{"formula": "ordered Cd0.2Zn0.8S", "sg": "No. 156", "xc": "r²SCAN", "remark": "signs depend on the cell's orientation", "e15 [C/m2]": -0.15, "e22 [C/m2]": 0.08, "e31 [C/m2]": -0.15, "e33 [C/m2]": 0.20}